| Crystal | Space group | Method | Result |
|---|---|---|---|
| Hf3Mn2In3 | P-62m | DFT (r2SCAN) | interband ε2 (3 eV) 14; interband ε2 (5 eV) 9.0 |
| Y2Ag2Ge3 | Cmcm | DFT (r2SCAN) | interband ε2 (3 eV) 17; interband ε2 (5 eV) 8.0 |
| ScMgHf2N | P4/mmm | DFT (r2SCAN) | interband ε2 (0.5 eV) 1.7; interband ε2 (0.75 eV) 5.7; interband ε2 (1 eV) 15; interband ε2 (1.25 eV) 28; interband ε2 (1.5 eV) 24; interband ε2 (2 eV) 15 |
| RuPt2 | Immm | DFT (r2SCAN) | interband ε2 (3 eV) 15; interband ε2 (5 eV) 5.0 |
| LaYZnAl | F-43m | DFT (r2SCAN) | interband ε2 (0.5 eV) 41; interband ε2 (0.75 eV) 26; interband ε2 (1 eV) 24; interband ε2 (1.25 eV) 23; interband ε2 (1.5 eV) 33; interband ε2 (2 eV) 23 |
| TiTa4B6 | Cmmm | DFT (r2SCAN) | interband ε2 (0.5 eV) 59; interband ε2 (0.75 eV) 46; interband ε2 (1 eV) 36; interband ε2 (1.25 eV) 32; interband ε2 (1.5 eV) 27; interband ε2 (2 eV) 20 |
| ScAu3Al7 | R-3c | DFT (r2SCAN) | interband ε2 (3 eV) 21; interband ε2 (5 eV) 6.8 |
| Sr3Ir8B6 | Fmmm | DFT (r2SCAN) | interband ε2 (3 eV) 13; interband ε2 (5 eV) 8.1 |
| Rh2HfGa | I4/mmm | DFT (r2SCAN) | interband ε2 (0.5 eV) 20; interband ε2 (0.75 eV) 14; interband ε2 (1 eV) 11; interband ε2 (1.25 eV) 13; interband ε2 (1.5 eV) 14; interband ε2 (2 eV) 16 |
| Ta3Nb4W | P4/mmm | DFT (r2SCAN) | interband ε2 (3 eV) 20; interband ε2 (5 eV) 22 |
| PuSn2Sb | P4/mmm | r²SCAN+rVV10 | interband ε2 (0.5 eV) 84; interband ε2 (0.75 eV) 62; interband ε2 (1 eV) 57; interband ε2 (1.25 eV) 50; interband ε2 (1.5 eV) 45; interband ε2 (2 eV) 25 |
| Ti2Ni9Sb | P4/mmm | DFT (r2SCAN) | interband ε2 (0.5 eV) 25; interband ε2 (0.75 eV) 53; interband ε2 (1 eV) 43; interband ε2 (1.25 eV) 52; interband ε2 (1.5 eV) 56; interband ε2 (2 eV) 35 |
| Zn3Al | Pmmm | DFT (r2SCAN) | interband ε2 (3 eV) 11; interband ε2 (5 eV) 1.5 |
| BaIn2Al2 | P4/nmm | DFT (r2SCAN) | interband ε2 (3 eV) 16; interband ε2 (5 eV) 4.1 |
| BaSr2In4 | Immm | DFT (r2SCAN) | interband ε2 (3 eV) 7.3; interband ε2 (5 eV) 4.7 |
| HfTiNb | C2/m | DFT (r2SCAN) | interband ε2 (3 eV) 18; interband ε2 (5 eV) 8.9 |
| ZrTiSbAs | P63mc | DFT (r2SCAN) | interband ε2 (3 eV) 16; interband ε2 (5 eV) 9.7 |
| TiCoNiSi | F-43m | DFT (r2SCAN) | interband ε2 (3 eV) 19; interband ε2 (5 eV) 13 |
| Mo2Ru5GaB2 | P4/mbm | DFT (r2SCAN) | interband ε2 (3 eV) 25; interband ε2 (5 eV) 12 |
| La2Ir2Ga | Immm | DFT (r2SCAN) | interband ε2 (3 eV) 17; interband ε2 (5 eV) 8.7 |
| MgZn2Ga3 | Cmmm | DFT (r2SCAN) | interband ε2 (0.5 eV) 104; interband ε2 (0.75 eV) 90; interband ε2 (1 eV) 53; interband ε2 (1.25 eV) 48; interband ε2 (1.5 eV) 40; interband ε2 (2 eV) 27 |
| Pd8As2Se | C2/m | DFT (r2SCAN) | interband ε2 (3 eV) 13; interband ε2 (5 eV) 5.9 |
| ZrTiZn6 | P-6m2 | DFT (r2SCAN) | interband ε2 (0.5 eV) 37; interband ε2 (0.75 eV) 36; interband ε2 (1 eV) 41; interband ε2 (1.25 eV) 24; interband ε2 (1.5 eV) 26; interband ε2 (2 eV) 15 |
| Ti2PdN | Cmcm | DFT (r2SCAN) | interband ε2 (3 eV) 16; interband ε2 (5 eV) 7.8 |
| Hf5Pd9P7 | Amm2 | DFT (r2SCAN) | interband ε2 (3 eV) 14; interband ε2 (5 eV) 9.2 |
| AgGa | Pnma | DFT (r2SCAN) | interband ε2 (0.5 eV) 50; interband ε2 (0.75 eV) 37; interband ε2 (1 eV) 44; interband ε2 (1.25 eV) 59; interband ε2 (1.5 eV) 57; interband ε2 (2 eV) 29 |
| I-type YbIr2Si2 | - | DFT (r2SCAN) | interband ε2 (0.5 eV) 45; interband ε2 (0.75 eV) 37; interband ε2 (1 eV) 26; interband ε2 (1.25 eV) 22; interband ε2 (1.5 eV) 22; interband ε2 (2 eV) 13 |
| Ni3Rh2 | Immm | DFT (r2SCAN) | interband ε2 (0.5 eV) 83; interband ε2 (0.75 eV) 70; interband ε2 (1 eV) 56; interband ε2 (1.25 eV) 49; interband ε2 (1.5 eV) 41; interband ε2 (2 eV) 29 |
| Zr2Ni9Sn | P4/mmm | DFT (r2SCAN) | interband ε2 (0.5 eV) 14; interband ε2 (0.75 eV) 41; interband ε2 (1 eV) 51; interband ε2 (1.25 eV) 42; interband ε2 (1.5 eV) 55; interband ε2 (2 eV) 33 |
| NbPd14Ag | P4/mmm | DFT (r2SCAN) | interband ε2 (3 eV) 13; interband ε2 (5 eV) 5.7 |
| YbCuAl2 | R-3m | DFT (r2SCAN) | interband ε2 (0.5 eV) 90; interband ε2 (0.75 eV) 72; interband ε2 (1 eV) 43; interband ε2 (1.25 eV) 33; interband ε2 (1.5 eV) 28; interband ε2 (2 eV) 16 |
| Sc4O | Pm-3m | DFT (r2SCAN) | interband ε2 (0.5 eV) 26; interband ε2 (0.75 eV) 32; interband ε2 (1 eV) 24; interband ε2 (1.25 eV) 21; interband ε2 (1.5 eV) 19; interband ε2 (2 eV) 15 |